DFT results

According to MACE-MPA-0 (machine-learned potential), Ga2Ge2O7 (space group C2/c) has a unit cell volume (44 atoms) of 551.5 Å³.